Simulation summary

Calculations on rock-salt SnSe (space group Fm-3m) with PET-OMAD-S (machine-learned potential) yield a unit cell volume of 210.3 Å³ and a number of atoms in the cell of 8.
Calculations on tetragonal SnSrLi2Se4 (space group I-42m) with B3PW91 yield a unit cell volume of 415.4 Å³, a number of formula units Z of 2 and a volume per atom of 25.96 Å³.
Calculations on monoclinic InGaMgSe2Te2 (space group C2) with r2SCAN+rVV10 yield a unit cell volume (Z = 2) of 418.8 Å³.
Calculations on monoclinic BiRb4AsI10O30 (space group C2) with r2SCANh yield a unit cell volume (92 atoms) of 1612 Å³.
Calculations on orthorhombic Ag3TeSe4 (space group Imma) with DFT-r2SCAN yield a unit cell volume of 705.5 Å³, a number of atoms in the cell of 32 and a volume per atom of 22.05 Å³.
Calculations on orthorhombic Be3Cu4Sc2 (space group Fmmm) with DFT-r2SCAN yield a unit cell volume (Z = 4) of 450.7 Å³ and a volume per atom of 12.52 Å³.
Calculations on triclinic C13H7NF4 (space group P-1) with HSE06+D3 yield a unit cell volume of 529.0 Å³, a number of formula units Z of 2 and a volume per atom of 10.58 Å³.
Calculations on tetragonal Ni4Zr3As2Sb2 (space group I-42m) with DFT-PBEsol yield a unit cell volume (22 atoms) of 404.7 Å³ and a volume per atom of 18.39 Å³.
With r2SCANh, we obtain for monoclinic ZnCu2SiO4 (space group Pc) a unit cell volume (Z = 2) of 178.2 Å³ and a volume per atom of 11.14 Å³.
With DFT-r2SCAN, we obtain for Li2Mn3Al3B16 (space group P6/mmm) a unit cell volume (24 atoms) of 198.7 Å³ and a volume per atom of 8.280 Å³.
Calculations on Mn3CrRu4 (space group Im-3m) with PET-OMat-S (machine-learned potential) yield a unit cell volume (16 atoms) of 213.6 Å³.
Calculations on triclinic C4H16N2O10 (space group P-1) with r2SCAN+rVV10 yield a unit cell volume of 498.6 Å³ and a number of atoms in the cell of 64.
With r2SCAN+rVV10, we obtain for BaPtAs2 (space group Cmcm) a unit cell volume (Z = 4) of 370.4 Å³.
Calculations on TiPtCu2 (space group P21/m) with DFT-r2SCAN yield a unit cell volume of 108.8 Å³ and a number of formula units Z of 2.
Calculations on cubic Cu7Hg (space group Fm-3m) with GFN1-xTB (tight binding) yield a unit cell volume (Z = 4) of 461.9 Å³.
With MACE-MPA-0 (machine-learned potential), we obtain for SrAl2ZrO6 (space group P4/mmm) a unit cell volume (10 atoms) of 103.2 Å³.
Calculations on tetragonal triuranium silicide with r2SCAN+SOC yield a unit cell volume of 305.1 Å³, a number of atoms in the cell of 16 and a volume per atom of 19.07 Å³.
With DFT-r2SCAN, we obtain for rhombohedral Al2Cu4Pt (space group R-3m) a unit cell volume (hexagonal axes, 21 atoms) of 268.2 Å³.
Calculations on orthorhombic PtCdMgO4 (space group Imma) with SevenNet-l3i5 (machine-learned potential) yield a unit cell volume (28 atoms) of 354.9 Å³ and a volume per atom of 12.67 Å³.
With PET-MAD-S 1.6 (machine-learned potential), we obtain for TiMoRuPt (space group Pmmm) a unit cell volume (4 atoms) of 59.57 Å³.
Calculations on orthorhombic ordered Mg0.5Hg0.5S (space group Pmc21) with DFT-r2SCAN yield a unit cell volume (8 atoms) of 194.2 Å³.
With OFR2, we obtain for hexagonal HfYB4 (space group P6/mmm) a unit cell volume of 65.04 Å³ and a number of formula units Z of 1.
Calculations on rhombohedral cesium nitrate (space group R32) with DFT-PBEsol yield a unit cell volume (hexagonal axes) of 340.5 Å³ and a number of formula units Z of 3.
With PET-OMAD-S (machine-learned potential), we obtain for trigonal Ag2SrSe2 (space group P-3m1) a unit cell volume of 118.6 Å³ and a number of atoms in the cell of 5.